Computed values

When orthorhombic AgCrGeS3 [Cmcm] is calculated with DFT-r2SCAN, the energy above hull is 70 meV/atom, the cohesive energy is 3.71 eV/atom and the density is 4.66 g/cm³.

We ran r²SCAN+rVV10 on triclinic C18H16Cl2N2O10 [P-1] and found that its energy above hull is 385 meV/atom, its cohesive energy is 4.84 eV/atom and its density is 1.72 g/cm³.